crystal & symmetry & system & theory & remark & result \\
\hline
Tutton salt (NH4)2Be2NiF8·6H2O & - & - & r2SCAN+U+rVV10 & - & average Bader volume of N 16.1 Å³; average Bader volume of H 2.0 Å³; average Bader volume of Be 1.3 Å³; average Bader volume of Ni 8.9 Å³; average Bader volume of O 17.2 Å³; average Bader volume of F 16.2 Å³ \\
CrTi4 & I4/m & -3% biaxial strain in the (001) plane & CHGNet 0.3.0 (machine-learned potential) & - & lowest zone-center optical phonon frequency (negative if imaginary) 84.33 cm^-1 \\
Ca2BiMnTe4 & Imma & - & r2SCAN meta-GGA & - & formation energy from the elements -1.05 eV/atom \\
HfInSe2 & R3m & - & DFT (PBEsol) & - & formation energy from the elements -0.94 eV/atom \\
ZrFe3Si2 & P6/mmm & - & r2SCAN meta-GGA & - & site magnetic moment (max.) 2.37 μ_B; magnetization 0.00 T; absolute spin polarisation at the Fermi level 0.00 %; FM stabilisation energy against the most favourable competing order -111 meV per magnetic atom \\
ordered Mg0.5Zn0.5Te & P-4m2 & antisite zinc on the tellurium sublattice & r2SCAN+rVV10 with HSE06 band edges & - & emission FWHM at room temperature for electron capture in charge state +1 0.37 eV \\
Hf4BN2 & Cmcm & - & r2SCAN meta-GGA & - & ε′(633 nm) -0.91; Im(ε) at 633 nm 17 \\
YMg7 & I4/mmm & - & r2SCAN meta-GGA & - & formation energy from the elements -0.04 eV/atom \\
Pu2RuPb & P4/mmm & - & r2SCAN meta-GGA & - & intraband plasma frequency 2.18 eV; root mean square (RMS) electron velocity on the Fermi surface 2.25 ×10⁵ m/s; ρ_0λ product 27.2 ×10⁻¹⁶ Ω m²; minimum plasma frequency 1.70 eV; maximum plasma frequency 2.39 eV; resistivity scaling figure of merit ρλ for the best axis 23.0 ×10⁻¹⁶ Ω m² \\
amorphous 74.2SnO2·25.8In2O3 & - & - & r2SCAN+rVV10 & a learned potential made the glass; this method failed its lab check; its conductivities tend to be low & Allen-Feldman thermal conductivity at room temperature 0.786 W/(m·K); thermal diffusivity at room temperature 0.322 mm²/s \\
Dy2OS2 & Pnma & - & r2SCAN meta-GGA & 4f levels left out & E_above_hull 12 meV per atom; calculated density 6.78 g/cm^3 \\
Hg3SSe5Zn3 & P3m1 & +3.6% biaxial strain in the (0001) plane, other dimensions held & r2SCAN meta-GGA & - & average nearest-neighbour interatomic distance 2.558 angstrom; d_min(Zn–first shell) 2.485 angstrom; longest Zn–X distance (X = first-shell neighbor) 2.588 angstrom \\
CuF6Os & R-3 & - & r2SCAN meta-GGA & - & magnetization 0.34 T \\
Br6CsW & R3m & - & r2SCAN+U+rVV10 & - & conduction-band density-of-states effective mass 2.6 mₑ; 300 K effective density of conduction-band states N_C 1e+20 per cm³; ΔE to next CB (same spin) 0.00 eV; energy separation to the opposite-spin conduction band minimum 0.69 eV; hole effective mass 3.8 mₑ; hole DOS effective mass 5.6 mₑ \\
Mg2Pb2S5Sn & R3m & - & HSE06 hybrid DFT & - & computed direct band gap 1.227 eV; direction-averaged hole mass m_h (harmonic mean) 0.293 mₑ \\
SrV4O10 & Cm & - & r2SCAN+U & - & magnetization 0.12 T \\